Calculations on Fe2Ni3 intermetallic (#12) with r²SCAN yield a cell volume V of 110.8 Å³ and a number of formula units Z of 2.
Calculations on Na3MoO4 (I-42m) with r²SCAN yield a cell volume V (Z = 2) of 234.7 Å³ and a volume per atom of 14.67 Å³.
Calculations on Bi4SeS (#164) with PBE+D3(BJ) yield a cell volume V of 352.0 Å³, a number of formula units Z of 2 and a volume per atom of 29.33 Å³.
Calculations on La4Si4O13 (P21) with r²SCAN yield a cell volume V of 614.0 Å³, a number of atoms in the cell of 42 and a volume per atom of 14.62 Å³.